Computed values

triclinic AlRaSi5O2N7 (space group No. 1); HSE06; theoretical Eg (direct): 5.79 eV; theoretical Eg^SOC: 5.13 eV; theoretical minimum vertical band gap in the presence of SOC: 5.79 eV
Sn4Hg2S3Te3 (space group Pm); HSEsol; theoretical smallest direct gap: 1.073 eV
tetragonal Rh4Ca2GeAs3 (space group No. 115); r2SCAN; electric field gradient Vzz at Ca: 0.69 ×10²¹ V/m²; quadrupole asymmetry parameter for calcium: 0.84; magnitude of CQ(Ca): 0.684 MHz; position of the highest-frequency peak in the calcium NQR spectrum: 0.135 MHz; electric field gradient Vzz at Ge: -10.3 ×10²¹ V/m²; quadrupole asymmetry parameter for germanium: 0.00
infinite-layer CuCaO2, +2% (100) biaxial strain; PET-OMAD-S (machine-learned potential); minimum optical phonon frequency ω_min at the Γ point (imaginary modes negative): 91.51 cm-1
monoclinic ordered CaGe0.5Si0.5 (space group No. 11); r2SCAN; density of states at the Fermi level: 0.36 per eV per atom
rhombohedral AgV6Se8 (space group No. 148); HSE06; theoretical band gap Eg: 0.00 eV
hexagonal RbCsTe (space group No. 189); PBEsol; bulk modulus K: 14 GPa
trigonal ScLi3As2 (space group No. 164); PBEsol; bulk modulus K: 61 GPa
BaIn2Te2S2 (space group Cccm); r2SCAN+rVV10; theoretical Eg (direct): 2.20 eV; theoretical Eg^SOC: 1.93 eV
rhombohedral SnTl3Rb3O8 (space group No. 166); r2SCAN + spin-orbit coupling; valence-band spin splitting: 0.00 meV; coefficient α of the SOC-induced valence-band spin splitting: 0.00 eV Å; conduction-band spin splitting: 0.00 meV; conduction-band spin-splitting constant α: 0.00 eV Å
tetragonal SnGa2MgN4 (space group No. 121); r2SCAN + spin-orbit coupling; Seebeck coefficient along a at zero doping and T = 900 K: -650 μV K⁻¹; undoped c-axis Seebeck coefficient at 900 K: -652 μV K⁻¹
monoclinic CuLa2SbS6 (space group No. 14), Sb-121 Mossbauer data; r2SCAN; Sb isomer shift δ (vs. InSb): 0.07 mm/s; antimony nuclear quadrupole coupling e²Qq: -2.83 mm/s; electric field gradient Vzz at Sb: 6.46 ×10²¹ V/m²; quadrupole asymmetry parameter for antimony: 0.20
SrZn2As2 (space group P-3m1), interstitial Zn; r2SCAN with HSE06 band edges; no-phonon line energy for hole trapping by the defect in charge state 0: 0.74 eV; reorganization energy for hole capture by the q = 0 defect: 0.14 eV; PL peak position for radiative hole capture by the 0 charge state: 0.60 eV; emission FWHM at 300 K for hole capture in charge state 0: 0.20 eV
orthorhombic NbO2I (space group No. 62), absolute temperature 300 K; r2SCAN+rVV10; cubic anharmonic force as a percentage of the harmonic force at classical thermal displacements: 14; 4ph percentage of the scattering rate of heat-carrying modes: 7; coherence contribution to lattice thermal conductivity in percent: 2
HfIrIn (space group P-62m); r2SCAN; total spin mag. moment incl. SO coupling: 0.04 μB per formula unit
Zn2SiSe4 (space group I-42m); r2SCAN; distance to the convex hull: 12 meV atom⁻¹; atomization energy per atom: 3.23 eV atom⁻¹; density: 4.69 g/cc